1. AgPO3 [P2_1/c]: r2SCAN energy above hull 0.0 meV/atom, cohesive energy 4.66 eV/atom, density 4.72 g/cm³